DFT results

Task: estimate the r2SCAN meta-GGA result for FeRh4Al3 in I4/mmm.
Answer: unit-cell volume (Z = 4) 423.0 Å³

Q: What does PET-OMAD-S (machine-learned potential) give for hexagonal BaBr2?
A: The cell volume V is 294.6 Å³ and the number of formula units Z is 3.

Q: What does r2SCAN meta-GGA give for Sr2AmVO6 in Fm-3m?
A: The unit cell volume (Z = 4) is 550.8 Å³.

Task: estimate the r2SCAN meta-GGA result for Ca2Ni in I4/mcm.
Answer: unit cell volume (12 atoms) 311.0 Å³

Task: estimate the DFT (PBEsol) result for TiRh4Al5 in P4/mmm.
Answer: unit cell volume (10 atoms) 136.9 Å³

Task: estimate the r2SCAN+rVV10 result for RbGdBeS3 in Cmcm.
Answer: volume of the conventional unit cell 590.9 Å³, number of atoms in the cell 24 and volume per atom 24.62 Å³

Task: estimate the rSCAN result for diamond cubic Si.
Answer: unit cell volume 160.6 Å³ and number of atoms in the cell 8

Task: estimate the PET-OMAD-S (machine-learned potential) result for HgPbZnCdS4 in Cm.
Answer: unit-cell volume (16 atoms) 394.4 Å³

Task: estimate the r2SCAN meta-GGA result for FePd3Au2 in Cmmm.
Answer: conventional cell volume 371.5 Å³, number of atoms in the cell 24 and volume per atom 15.48 Å³

Q: What does DFT-LDA give for Ti2Pt2GeSi in R3m?
A: The unit-cell volume (hexagonal axes) is 298.3 Å³, the number of formula units Z is 3 and the volume per atom is 16.57 Å³.

Task: estimate the r2SCAN meta-GGA result for W5AuBi in P4mm.
Answer: cell volume V (77 atoms) 1435 Å³ and volume per atom 18.63 Å³

Q: What does r2SCAN+rVV10 give for Si3BP5 in C2/m?
A: The unit cell volume is 1239 Å³ and the number of formula units Z is 8.

Task: estimate the HSE06 hybrid DFT result for InGa4P2Sb3 in R3m.
Answer: unit cell volume (hexagonal axes) 794.9 Å³, number of formula units Z 3 and volume per atom 26.50 Å³

Q: What does r2SCAN+U+rVV10 give for V3WO4(PO4)4 in P2?
A: The unit cell volume is 307.2 Å³ and the number of formula units Z is 1.

Q: What does r2SCAN meta-GGA give for Sc3MgN in Pm-3m?
A: The unit cell volume is 91.85 Å³ and the number of atoms in the cell is 5.

Q: What does r2SCAN meta-GGA give for Ce3AuS6 in Cmc21?
A: The unit cell volume (Z = 4) is 955.2 Å³.

Q: What does r2SCAN+rVV10 give for FeAlO2(OH)2 in Pmn21?
A: The volume of the unit cell (Z = 2) is 136.0 Å³.

Task: estimate the HSE12 result for TiTa2Al2 in P4/mbm.
Answer: unit cell volume (Z = 2) 166.1 Å³

Q: What does CHGNet 0.3.0 (machine-learned potential) give for CaV2O6 in C2/m?
A: The unit cell volume (Z = 2) is 287.7 Å³ and the volume per atom is 15.98 Å³.

Q: What does r2SCAN meta-GGA give for B1 GaAs?
A: The unit-cell volume is 151.4 Å³ and the number of atoms in the cell is 8.

Q: What does PET-OMAD-S (machine-learned potential) give for TiNbWN3 in Cm?
A: The unit cell volume is 120.3 Å³ and the number of formula units Z is 2.

Q: What does DFT (PBEsol) give for AlB2 in P6/mmm?
A: The cell volume (Z = 1) is 25.45 Å³.

Task: estimate the r2SCAN meta-GGA result for Ca3Ga8 in Immm.
Answer: volume of the conventional unit cell 467.9 Å³ and number of formula units Z 2

Task: estimate the EAM (force field) result for B2 MgAu in Pm-3m.
Answer: volume of the unit cell (Z = 1) 38.17 Å³ and volume per atom 19.09 Å³

Q: What does r2SCAN meta-GGA give for CaMnF4 in I41/a?
A: The cell volume V is 309.1 Å³, the number of formula units Z is 4 and the volume per atom is 12.88 Å³.

Task: estimate the r2SCAN+SOC result for Na2MgHg in P63/mmc.
Answer: unit cell volume 208.2 Å³ and number of formula units Z 2

Q: What does r2SCAN meta-GGA give for Mn6CoZnC2 in Fm-3m?
A: The unit cell volume (Z = 4) is 488.8 Å³ and the volume per atom is 12.22 Å³.

Task: estimate the r2SCAN+rVV10 result for IrSeI in Pmmn.
Answer: volume of the unit cell (Z = 2) 158.7 Å³ and volume per atom 26.45 Å³

Q: What does r2SCAN meta-GGA give for BaTcSbF in P4/nmm?
A: The unit-cell volume is 185.2 Å³ and the number of formula units Z is 2.

Task: estimate the PET-OMat-S (machine-learned potential) result for TiTa3O8 in P2/m.
Answer: volume of the conventional unit cell 140.7 Å³ and number of atoms in the cell 12

Task: estimate the DFT (PBEsol) result for monoclinic BaCO3 in P21/m.
Answer: volume of the conventional unit cell (Z = 2) 153.7 Å³

Q: What does DFT-LDA give for U2Ru2Ga in P4/mbm?
A: The unit cell volume is 178.1 Å³ and the number of formula units Z is 2.